Formula & Space group & Method & Remark & Result \\
\hline
body-centered cubic Ta & - & SCAN & - & unit cell volume 35.03 Å³; number of atoms in the cell 2; volume per atom 17.51 Å³ \\
Fe2PtNi3 & P4/mmm & DFT-PBEsol & - & unit cell volume (Z = 1) 69.55 Å³; volume per atom 11.59 Å³ \\
V2MoZn & P4/nmm & DFT-PBEsol & - & unit cell volume (8 atoms) 111.0 Å³; volume per atom 13.88 Å³ \\
tetragonal Zn$_4$PtSr$_2$Ge$_3$ & P$\bar{4}$m2 & DFT-r2SCAN & - & unit cell volume 198.9 Å³; number of atoms in the cell 10 \\
LaIrAs2 & Pnma & DFT-r2SCAN & - & unit cell volume (16 atoms) 343.4 Å³ \\
CaCdZnSe3 & P3m1 & MACE-MPA-0 (machine-learned potential) & - & unit cell volume 180.0 Å³; number of formula units Z 1 \\
tetragonal Nb$_{10}$UPdSr$_8$Tl$_4$O$_{40}$ & P4/m & r2SCANh & - & unit cell volume (64 atoms) 936.3 Å³ \\
ReO3-type AlF$_3$ & - & WC & - & unit cell volume (4 atoms) 47.58 Å³ \\
Mn2Re4O16(O2)·12H2O & P-1 & r2SCAN+rVV10 & - & unit cell volume 643.8 Å³; number of formula units Z 1 \\
hexagonal CrN$_2$ & P$\bar{6}$m2 & PET-OMat-S+D3(BJ) (machine-learned potential) & - & unit cell volume (Z = 1) 23.31 Å³; volume per atom 7.769 Å³ \\
Ga6P2As3Sb & Cm & MACE-MPA-0 (machine-learned potential) & - & unit cell volume 569.0 Å³; number of formula units Z 2 \\
tetragonal Ag$_2$In$_3$MgSr$_2$ & I4mm & MACE-MPA-0 (machine-learned potential) & - & unit cell volume (16 atoms) 425.3 Å³ \\
tetragonal ThOTe & P4/nmm & revTPSS & - & unit cell volume (Z = 2) 128.8 Å³ \\
cubic Rh$_7$Au & Fm$\bar{3}$m & SevenNet-0 (machine-learned potential) & - & unit cell volume 469.0 Å³; number of atoms in the cell 32 \\
rhombohedral MgGeN$_2$ & R$\bar{3}$m & SevenNet-0 (machine-learned potential) & - & unit cell volume (hexagonal axes) 118.4 Å³; number of atoms in the cell 12 \\
rhombohedral SnCd$_2$GeO$_6$ & R3 & DFT (LDA) & - & unit cell volume (hexagonal axes) 351.5 Å³; number of formula units Z 3 \\
hexagonal V$_2$Hf$_3$Ge$_3$ & P6$_3$/mcm & DFT-r2SCAN & - & unit cell volume 269.8 Å³; number of formula units Z 2 \\
trirutile-type MgBi$_2$O$_6$ & - & DFT-r2SCAN & - & unit cell volume (Z = 2) 229.0 Å³ \\
orthorhombic Y$_3$C$_2$ & Fddd & r2SCAN+rVV10 & - & unit cell volume 1624 Å³; number of formula units Z 16 \\
monoclinic SiBiP & Cc & r2SCAN+rVV10 & - & unit cell volume (Z = 4) 298.3 Å³; volume per atom 24.86 Å³ \\
rhombohedral RhCo$_3$Ti$_4$ & R$\bar{3}$m & DFT-r2SCAN & - & unit cell volume (hexagonal axes, 24 atoms) 330.0 Å³ \\
tetragonal W$_2$Ta & I4/mmm & PET-OMat-S (machine-learned potential) & - & unit cell volume 100.7 Å³; number of atoms in the cell 6 \\
orthorhombic AgAu$_3$Cs$_4$ & Pmm2 & HISS & - & unit cell volume (Z = 1) 343.6 Å³ \\
orthorhombic Zn$_3$Nd$_2$Ge$_6$ & Cmcm & DFT-r2SCAN & - & unit cell volume (44 atoms) 865.9 Å³ \\
cubic Fe$_3$O$_4$ & Fd$\bar{3}$m & DFT-r2SCAN & doubtful & unit cell volume (Z = 8) 603.5 Å³ \\
MnGa2S4 & Pna21 & DFT-r2SCAN & - & unit cell volume (Z = 4) 618.2 Å³ \\
tetragonal AgCs$_5$Br$_4$ & I4/mmm & PBEsol+D3(BJ) & - & unit cell volume 887.8 Å³; number of formula units Z 2 \\
Sc6InAs2Te3 & C2/m & DFT-r2SCAN & - & unit cell volume 571.2 Å³; number of atoms in the cell 24 \\
ZrS2 & R-3m & rVV10 & - & unit cell volume (hexagonal axes, 9 atoms) 212.2 Å³ \\
FePd & Pm-3m & DFT-PBEsol & not the ground state & unit cell volume 26.97 Å³; number of formula units Z 1 \\
tetragonal Ni$_2$Fe$_3$Mn$_3$ & P4mm & DFT-PBEsol & doubtful & unit cell volume (Z = 1) 83.39 Å³; volume per atom 10.42 Å³ \\
rhombohedral Ga$_4$In$_3$Sb$_2$As$_5$ & R3m & DFT-r2SCAN & - & unit cell volume (hexagonal axes) 1135 Å³; number of formula units Z 3; volume per atom 27.03 Å³ \\